r2SCAN+U gives YbMnO<sub>4</sub> (space group I4<sub>1</sub>/amd, tetragonal) an electrons per atom (filled shells, Yb 5d) of 1.1, a band centre from the Fermi level (filled shells, Yb 5d) of -4.09 eV, an electrons per atom (filled shells, Yb 4f) of 13, a band centre from the Fermi level (filled shells, Yb 4f) of -1.95 eV, an electrons per atom (filled shells, Mn 3d) of 4.8 and a band centre from the Fermi level (filled shells, Mn 3d) of -4.75 eV.
r²SCAN gives La<sub>2</sub>Pd<sub>4</sub>SnSb<sub>3</sub> (space group P-4m2, tetragonal) an electrons per atom (filled shells, La 5d) of 2.1, a band centre from the Fermi level (filled shells, La 5d) of -2.37 eV, an electrons per atom (filled shells, La 4f) of 0.2, a band centre from the Fermi level (filled shells, La 4f) of -1.67 eV, an electrons per atom (filled shells, Pd 4d) of 9.3 and a band centre from the Fermi level (filled shells, Pd 4d) of -3.46 eV.
r²SCAN predicts that Ni<sub>4</sub>AlGe (space group Pmc2<sub>1</sub>, orthorhombic) has an electrons per atom (filled shells, Ni 3d) of 8.9, a band centre from the Fermi level (filled shells, Ni 3d) of -2.06 eV, an electrons per atom (filled shells, Al 3p) of 2.4, a band centre from the Fermi level (filled shells, Al 3p) of -4.27 eV, an electrons per atom (filled shells, Ge 4s) of 1.4 and a band centre from the Fermi level (filled shells, Ge 4s) of -9.96 eV.
r²SCAN gives ThRu<sub>2</sub>B<sub>2</sub> (space group Fddd, orthorhombic) an electrons per atom (filled shells, B 2p) of 2.3 and a band centre from the Fermi level (filled shells, B 2p) of -3.62 eV.
r²SCAN predicts that SrPdSn<sub>2</sub> (space group R-3m, rhombohedral) has an electrons per atom (filled shells, Pd 4d) of 9.4, a band centre from the Fermi level (filled shells, Pd 4d) of -3.30 eV, an electrons per atom (filled shells, Sn 5s) of 1.5, a band centre from the Fermi level (filled shells, Sn 5s) of -7.37 eV, an electrons per atom (filled shells, Sn 5p) of 3.0 and a band centre from the Fermi level (filled shells, Sn 5p) of -2.60 eV.
r2SCAN+rVV10 predicts that C<sub>12</sub>H<sub>15</sub>ClN<sub>2</sub>OS (space group P-1, triclinic) has an electrons per atom (filled shells, N 2p) of 3.4, a band centre from the valence band top (filled shells, N 2p) of -3.81 eV, an electrons per atom (filled shells, S 3p) of 3.9, a band centre from the valence band top (filled shells, S 3p) of -2.91 eV, an electrons per atom (filled shells, Cl 3p) of 5.1 and a band centre from the valence band top (filled shells, Cl 3p) of -3.64 eV.
r2SCAN+rVV10 predicts that C<sub>8</sub>H<sub>8</sub>N<sub>6</sub>NiS<sub>2</sub> (space group P2<sub>1</sub>/c, monoclinic) has an electrons per atom (filled shells, Ni 3d) of 8.3, a band centre from the valence band top (filled shells, Ni 3d) of -1.77 eV, an electrons per atom (filled shells, C 2p) of 2.6, a band centre from the valence band top (filled shells, C 2p) of -5.13 eV, an electrons per atom (filled shells, N 2p) of 3.7 and a band centre from the valence band top (filled shells, N 2p) of -5.09 eV.
r²SCAN gives Sc2Pd3Si (space group P63/mmc) an electrons per atom (filled shells, Sc 3d) of 1.7, a band centre from the Fermi level (filled shells, Sc 3d) of -2.34 eV, an electrons per atom (filled shells, Pd 4d) of 9.2, a band centre from the Fermi level (filled shells, Pd 4d) of -3.86 eV, an electrons per atom (filled shells, Si 3p) of 3.1 and a band centre from the Fermi level (filled shells, Si 3p) of -3.68 eV.
r2SCAN+rVV10 gives CdZnTe<sub>2</sub> (space group Cm, monoclinic) an electrons per atom (filled shells, Cd 4d) of 10, a band centre from the valence band top (filled shells, Cd 4d) of -8.43 eV, an electrons per atom (filled shells, Zn 3d) of 10, a band centre from the valence band top (filled shells, Zn 3d) of -6.86 eV, an electrons per atom (filled shells, Te 5s) of 1.9 and a band centre from the valence band top (filled shells, Te 5s) of -11.03 eV.
r²SCAN gives Ba<sub>6</sub>IrPdAu<sub>2</sub> (space group R3, rhombohedral) an electrons per atom (filled shells, Ba 5p) of 6.0, a band centre from the Fermi level (filled shells, Ba 5p) of -14.05 eV, an electrons per atom (filled shells, Ir 5d) of 8.9, a band centre from the Fermi level (filled shells, Ir 5d) of -1.72 eV, an electrons per atom (filled shells, Pd 4d) of 9.7 and a band centre from the Fermi level (filled shells, Pd 4d) of -2.53 eV.
r2SCAN+rVV10 predicts that C<sub>8</sub>H<sub>24</sub>Br<sub>2</sub>N<sub>4</sub> (space group P2<sub>1</sub>/c, monoclinic) has an electrons per atom (filled shells, Br 4p) of 5.7 and a band centre from the valence band top (filled shells, Br 4p) of -0.59 eV.
r²SCAN predicts that rhombohedral Mg2ScPaS6 (space group R3) has an electrons per atom (filled shells, Sc 3d) of 1.5, an electrons per atom (filled shells, Pa 6d) of 2.7, an electrons per atom (filled shells, Pa 5f) of 1.7, a band centre from the valence band top (filled shells, Pa 5f) of -1.04 eV, an electrons per atom (filled shells, S 3p) of 4.8 and a band centre from the valence band top (filled shells, S 3p) of -1.64 eV.